- Ba(AsF6)F in P-1, O on F's site, site 2i at 0.13 0.18 0.58: HSE transition level above valence band (+1/0) 1.46 eV, transition level below conduction band (+1/0) 4.93 eV, transition level above valence band (0/-1) 2.60 eV, transition level below conduction band (0/-1) 3.78 eV
- ordered Hg0.5Zn0.5S in P-4m2, S-on-Zn antisite: HSE transition level above valence band (+2/+1) 0.07 eV, transition level below conduction band (+2/+1) 1.47 eV, transition level above valence band (+1/0) 0.63 eV, transition level below conduction band (+1/0) 0.91 eV
- chalcopyrite copper thiogallate in I-42d, Mg replacing Cu: r2SCAN with HSE06 band edges (remark: further charges may be stable) transition level above valence band (+1/0) 2.12 eV, transition level below conduction band (+1/0) 0.03 eV
- Y2Si2O7 in P21/m, interstitial O: HSE transition level above valence band (+2/+1) 0.32 eV, transition level below conduction band (+2/+1) 6.75 eV, transition level above valence band (+1/0) 0.97 eV, transition level below conduction band (+1/0) 6.10 eV, transition level above valence band (0/-2) 2.35 eV, transition level below conduction band (0/-2) 4.72 eV
- half-Heusler RhSbZr, Se replacing Sb: DD-RSH-CAM (remark: further charges may be stable) transition level above valence band (+1/0) 1.33 eV, transition level below conduction band (+1/0) 0.05 eV
- monoclinic hafnium(IV) oxide, C replacing O adjacent to Ti replacing Hf: HSE transition level above valence band (+4/+2) 2.30 eV, transition level below conduction band (+4/+2) 3.39 eV, transition level above valence band (+2/-2) 3.18 eV, transition level below conduction band (+2/-2) 2.50 eV
- ordered ZnSe0.5S0.5 in P3m1, H interstitial: r2SCAN with HSE06 band edges transition level above valence band (+1/-1) 1.65 eV, transition level below conduction band (+1/-1) 1.01 eV
- β-gallium sesquioxide in C2/m, Ca replacing Ga adjacent to the Ga vacancy: HSE (remark: Ca_Ga–v_Ga(-3) may not be converged; Ca_Ga–v_Ga can rearrange into a lower defect) transition level above valence band (-1/-3) 2.46 eV, transition level below conduction band (-1/-3) 1.73 eV
- melt-quenched amorphous Al0.25Si0.125O0.625, Cr replacing Si, mean of the individual site values: r²SCAN (remark: the same calculation in HSE06 failed its lab check; a learned potential made the glass) transition level above valence band (+2/+1) -0.55 eV, transition level above valence band (+1/0) 0.67 eV, transition level above valence band (0/-1) 2.27 eV, transition level above valence band (-1/-2) 4.22 eV
- CuS5Sb2Sc in Cmc2_1, N replacing S, site at 0 0.21 0.8, multiplicity 4, Wyckoff letter a: r2SCAN+rVV10 with HSE06 band edges transition level above valence band (0/-1) 0.03 eV, transition level below conduction band (0/-1) 1.55 eV
- scheelite-type lutetium vanadate, Mg replacing Lu: r2SCAN with HSE06 band edges transition level above valence band (+1/-1) 0.90 eV, transition level below conduction band (+1/-1) 3.28 eV
- yttrium aluminium monoclinic (Y4Al2O9), Y-on-Al antisite, 4e site (0.35, 0.68, 0.89): HSE (remark: further charges may be stable) transition level above valence band (+2/0) 0.86 eV, transition level below conduction band (+2/0) 5.17 eV, transition level above valence band (0/-2) 5.70 eV, transition level below conduction band (0/-2) 0.34 eV
- monoclinic zinc metasilicate pyroxene, O vacancy, 8f site, fractional coordinates 0.12, 0.09, 0.64: r2SCAN with HSE06 band edges (remark: further charges may be stable; From another starting structure this defect rearranged the whole cell, so a lower form exists, its energies are upper limits, and its levels may be wrong) transition level above valence band (+2/0) 3.13 eV, transition level below conduction band (+2/0) 2.41 eV
- HfZr3O8 in I-42m, interstitial Zr: DD-RSH-CAM (remark: further charges may be stable) transition level above valence band (+4/+2) 4.30 eV, transition level below conduction band (+4/+2) 2.52 eV, transition level above valence band (+2/+1) 4.88 eV, transition level below conduction band (+2/+1) 1.94 eV, transition level above valence band (+1/0) 5.04 eV, transition level below conduction band (+1/0) 1.78 eV
- K6O7Si2 in P2_1/c, H interstitial: r2SCAN with HSE06 band edges transition level above valence band (+1/-1) 3.38 eV, transition level below conduction band (+1/-1) 1.87 eV
- MgPSeS2 in C2/m, N on S's site: HSE transition level above valence band (+1/-1) 0.88 eV, transition level below conduction band (+1/-1) 2.56 eV